First-principles data

tetragonal ReAgO4 (I4_1/a, No. 88) (gap: HSE06, wavelength: 1550, thickness: 500) was studied in r2SCAN with spin-orbit coupling, by independent particles and with the shift to HSE06's gap, at 1550 nm, where its refractive index at 1550 nm, if that lies below the direct gap with spin-orbit coupling equals 2.18 and its birefringence at 1550 nm, if that lies below the direct gap with spin-orbit coupling equals 0.035.